DFT results

Ba4PdTeI2 (P2/m, no. 10) by r2SCAN+rVV10 => mean Bader charge on barium atoms 1.26 e, mean Bader charge on palladium atoms -1.81 e, mean Bader charge on tellurium atoms -1.47 e, mean Bader charge on iodine atoms -0.89 e
Sr2Ag3Zn5 (Ibam, no. 72) by r2SCAN => mean Bader charge on strontium atoms 1.40 e, mean Bader charge on silver atoms -0.67 e, mean Bader charge on zinc atoms -0.16 e
BaPt3P3 (Pm-3n, no. 223) by r2SCAN => mean Bader charge on barium atoms 1.42 e, mean Bader charge on platinum atoms -0.53 e, mean Bader charge on phosphorus atoms 0.06 e
Ca5Au4Ga (P4/mmm, no. 123) by r2SCAN => mean Bader charge on calcium atoms 1.37 e, mean Bader charge on gold atoms -1.40 e, mean Bader charge on gallium atoms -1.28 e
Na2CoGa2O6 (C2/m) by r2SCAN+U => mean Bader charge on sodium atoms 0.88 e, mean Bader charge on cobalt atoms 1.67 e, mean Bader charge on gallium atoms 1.96 e, mean Bader charge on oxygen atoms -1.22 e
D8₈ Mn5Si3 by r2SCAN => mean Bader charge on manganese atoms 0.38 e, mean Bader charge on silicon atoms -0.63 e
langbeinite-type K2Mn2(SO4)3 by r2SCAN+U => mean Bader charge on potassium atoms 0.91 e, mean Bader charge on manganese atoms 1.66 e, mean Bader charge on sulfur atoms 4.10 e, mean Bader charge on oxygen atoms -1.45 e
NbNiGa (P6_3/mmc, no. 194) by r2SCAN => mean Bader charge on niobium atoms 0.99 e, mean Bader charge on nickel atoms -0.66 e, mean Bader charge on gallium atoms -0.32 e
YNi2In2 (P4/nmm, no. 129) by r2SCAN => mean Bader charge on yttrium atoms 1.74 e, mean Bader charge on nickel atoms -0.72 e, mean Bader charge on indium atoms -0.15 e
Cs2PaOBr5 (I4mm, no. 107) by r2SCAN+rVV10 => mean Bader charge on cesium atoms 0.87 e, mean Bader charge on protactinium atoms 2.59 e, mean Bader charge on oxygen atoms -1.05 e, mean Bader charge on bromine atoms -0.66 e
SrHfRh (P4/nmm, no. 129) by r2SCAN => mean Bader charge on strontium atoms 1.24 e, mean Bader charge on hafnium atoms 1.27 e, mean Bader charge on rhodium atoms -2.51 e
Ni3PtSi4 (Pmm2, no. 25) by r2SCAN => mean Bader charge on nickel atoms -0.36 e, mean Bader charge on platinum atoms -1.43 e, mean Bader charge on silicon atoms 0.63 e
Rb3HoTm2O6 (C2/m) by r2SCAN => mean Bader charge on rubidium atoms 0.81 e, mean Bader charge on holmium atoms 2.12 e, mean Bader charge on thulium atoms 2.14 e, mean Bader charge on oxygen atoms -1.47 e
Ba5Sr2MgZn2 (P4/mbm) by r2SCAN => mean Bader charge on barium atoms 0.83 e, mean Bader charge on magnesium atoms -1.43 e, mean Bader charge on zinc atoms -1.60 e
V3AuN (Pm-3m, no. 221) by r2SCAN => mean Bader charge on vanadium atoms 1.22 e, mean Bader charge on gold atoms -1.78 e, mean Bader charge on nitrogen atoms -1.88 e
C7H10NO5P (P-1, no. 2) by r2SCAN+rVV10 => mean Bader charge on carbon atoms 0.28 e, mean Bader charge on hydrogen atoms 0.26 e, mean Bader charge on phosphorus atoms 3.66 e, mean Bader charge on oxygen atoms -1.40 e, mean Bader charge on nitrogen atoms -1.19 e